Computed values

Calculations on 1T-molybdenum(IV) sulfide with r2SCAN+rVV10 yield an average atomic basin volume of molybdenum from Bader analysis of 12.2 Å^3 and an average atomic basin volume of sulfur from Bader analysis of 20.7 Å^3. With r2SCAN, we obtain for Sm2SnS5 (space group Pbam) a bulk-to-shear modulus ratio of 1.83, a v$_l$ of 5.03 km/s, a S-wave velocity V$_S$ of 2.83 km/s, an average speed of sound of 3.15 km/s, a Debye temperature of 336 K and an amorphous limit of the lattice thermal conductivity of 0.77 W/mK. With r2SCAN+rVV10, we obtain for tetragonal Ca$_4$P$_2$Te (space group I-42d, #122) a 1D u$_{rms}$(Ca) at 0 K of 0.054 Å, a 1D u$_{rms}$(P) at 0 K of 0.055 Å and a 1D u$_{rms}$(Te) at 0 K of 0.039 Å. Calculations on a (1 1 2) slab of tetragonal LaCu$_2$Si$_2$ (space group I4/mmm, #139) with r2SCAN yield a surface energy of 1.36 J/m^2.